Calculated properties

| crystal | symmetry | theory | result |
|---|---|---|---|
| Ba4SrBr10 | I4/m | r2SCAN+rVV10 | DOS effective mass m_d* of the conduction band 1.1 m_0; N_c at 300 K 2.8e+19 per cm³; E_CB2 − E_CB1 0.23 eV; hole effective mass 1.0 m_0; DOS effective mass m*_DOS (holes) 3.4 m_0; 300 K effective density of valence-band states N_V 1.6e+20 per cm³ |
| CdPbOS | P6₃mc | r²SCAN | DOS effective mass m_d* of the conduction band 0.44 m_0; N_c at 300 K 7.2e+18 per cm³; E_CB2 − E_CB1 0.49 eV; hole effective mass 1.3 m_0; DOS effective mass m*_DOS (holes) 4.5 m_0; 300 K effective density of valence-band states N_V 2.4e+20 per cm³ |
| VFr₂Br₆ | I4/mmm | r2SCAN+U+rVV10 | DOS effective mass m_d* of the conduction band 1.3 m_0; N_c at 300 K 3.6e+19 per cm³; gap to the next-higher conduction band in the same spin channel 0.22 eV; energy separation to the opposite-spin conduction band minimum 0.95 eV; hole effective mass 2.0 m_0; DOS effective mass m*_DOS (holes) 4.3 m_0 |
| MoLiS₂ | P1̄ | r²SCAN | DOS effective mass m_d* of the conduction band 3.0 m_0; N_c at 300 K 1.3e+20 per cm³; E_CB2 − E_CB1 0.12 eV; hole effective mass 5.0 m_0; DOS effective mass m*_DOS (holes) 9.4 m_0; 300 K effective density of valence-band states N_V 7.2e+20 per cm³ |
| NpCa₂Na₃S₆ | C2/m | r²SCAN | DOS effective mass m_d* of the conduction band 3.7 m_0; N_c at 300 K 1.8e+20 per cm³; gap to the next-higher conduction band in the same spin channel 0.06 eV; energy separation to the opposite-spin conduction band minimum 0.89 eV; hole effective mass 5.6 m_0; DOS effective mass m*_DOS (holes) 4.5 m_0 |
| VKCl₅ | Imm2 | r2SCAN+U+rVV10 | DOS effective mass m_d* of the conduction band 12 m_0; N_c at 300 K 9.8e+20 per cm³; gap to the next-higher conduction band in the same spin channel 0.16 eV; energy separation to the opposite-spin conduction band minimum 0.76 eV; hole effective mass 9.4 m_0; DOS effective mass m*_DOS (holes) 8.0 m_0 |
| VCaLi₃N₃ | R3̄ | r²SCAN | DOS effective mass m_d* of the conduction band 15 m_0; N_c at 300 K 1.5e+21 per cm³; E_CB2 − E_CB1 0.00 eV; hole effective mass 28 m_0; DOS effective mass m*_DOS (holes) 27 m_0; 300 K effective density of valence-band states N_V 3.6e+21 per cm³ |
| Fr2GeP2 | Ibam | r2SCAN+rVV10 | DOS effective mass m_d* of the conduction band 1.9 m_0; N_c at 300 K 6.7e+19 per cm³; E_CB2 − E_CB1 0.06 eV; hole effective mass 1.1 m_0; DOS effective mass m*_DOS (holes) 1.1 m_0; 300 K effective density of valence-band states N_V 3.1e+19 per cm³ |